{"compound": "BePb3S4", "space_group": "I-42m", "method": "r2SCAN", "unit cell volume (16 atoms) [Å³]": 460.6}
{"compound": "GeSSe", "space_group": "Imma", "method": "PET-OMat-S (machine-learned potential)", "unit cell volume (24 atoms) [Å³]": 522.2}
{"compound": "La2Rh3C2", "space_group": "P1", "method": "r2SCAN", "unit cell volume (Z = 10) [Å³]": 1179, "volume per atom [Å³]": 16.84}
{"compound": "Ag2FeSiS4", "space_group": "Fmm2", "method": "r2SCAN", "unit cell volume (Z = 4) [Å³]": 663.7}
{"compound": "K2Sc6Te9", "space_group": "P-31m", "method": "r²SCAN+rVV10", "unit cell volume [Å³]": 526.3, "number of atoms in the cell": 17}
{"compound": "MoIr2Zn", "space_group": "P4/mmm", "method": "PET-OMat-S (machine-learned potential)", "unit cell volume [Å³]": 58.33, "number of formula units Z": 1, "volume per atom [Å³]": 14.58}
{"compound": "MgIr2Sn2", "space_group": "Pmmn", "method": "r2SCAN", "unit cell volume (10 atoms) [Å³]": 188.0}
{"compound": "Ta3ZnN", "space_group": "Cmcm", "method": "r2SCAN", "unit cell volume (Z = 4) [Å³]": 283.0}
{"compound": "HfSn3S7Se", "space_group": "P3m1", "method": "SevenNet-0+D3(BJ) (machine-learned potential)", "unit cell volume [Å³]": 269.0, "number of atoms in the cell": 12}
{"compound": "Cu2HgBr2ClI", "space_group": "P1", "method": "GFN1-xTB (tight binding)", "unit cell volume [Å³]": 204.7, "number of formula units Z": 1}
{"compound": "CsMgI3", "space_group": "P6_3/mmc", "method": "SevenNet-l3i5 (machine-learned potential)", "unit cell volume (Z = 2) [Å³]": 441.1, "volume per atom [Å³]": 44.11}
{"compound": "Cu3PSe4", "space_group": "P-43m", "method": "r2SCAN", "unit cell volume (8 atoms) [Å³]": 164.0}
{"compound": "Ba2MgSe3", "space_group": "Immm", "method": "LAK", "unit cell volume (Z = 2) [Å³]": 387.2}
{"compound": "TaRh3Zn2", "space_group": "Cmmm", "method": "r2SCAN", "unit cell volume (Z = 4) [Å³]": 340.3, "volume per atom [Å³]": 14.18}
{"compound": "Pd2Sn", "space_group": "Pnma", "method": "r2SCAN", "unit cell volume (12 atoms) [Å³]": 201.7}
{"compound": "Mo3In", "space_group": "P4/mmm", "method": "vdW-DF3-opt1", "unit cell volume (Z = 1) [Å³]": 67.43}
{"compound": "CaPd5", "space_group": "P6/mmm", "method": "r2SCAN", "unit cell volume (6 atoms) [Å³]": 107.3}
{"compound": "InGa2AlSb4", "space_group": "R3m", "method": "PBEsol", "unit cell volume (hexagonal axes) [Å³]": 724.3, "number of formula units Z": 3}
{"compound": "TiWCo6", "space_group": "P4/mmm", "method": "PBE", "unit cell volume (8 atoms) [Å³]": 91.74, "volume per atom [Å³]": 11.47}
{"compound": "Ge2Si3", "space_group": "R3m", "method": "optPBE-vdW", "unit cell volume (hexagonal axes) [Å³]": 653.7, "number of formula units Z": 6}
{"compound": "AuCl3", "space_group": "P21/c", "method": "r²SCAN0", "unit cell volume (16 atoms) [Å³]": 454.6}
{"compound": "BiNiO3", "space_group": "R3c", "method": "r²SCAN+U", "unit cell volume (hexagonal axes) [Å³]": 367.5, "number of atoms in the cell": 30}
{"compound": "Mg3MoO2N2", "space_group": "P6_3/mmc", "method": "r2SCAN", "unit cell volume (16 atoms) [Å³]": 150.2}
{"compound": "MgZn2(AsO4)2", "space_group": "P2_1/c", "method": "r2SCAN", "unit cell volume [Å³]": 342.7, "number of formula units Z": 2, "volume per atom [Å³]": 13.18}